Simulation summary

Fe2RuZr3(1 0 1) slab [P4/mmm], 9.0 Å film by PBEsol+DMFT → electronic specific heat coefficient Cel/T 22.800 mJ/(mol K²)
GaTiHfC [P-3m1] by DFT (r2SCAN) → convex hull distance ΔE_hull 44 meV per atom, cohesion energy 6.19 eV/atom, density of states at the Fermi level 0.30 per eV per atom, unrenormalised electronic heat capacity coefficient 2.80 mJ/(mol K²), ρ 8.55 g/cc, formation energy E_f calculated with spin–orbit coupling (SOC) -0.818 eV/atom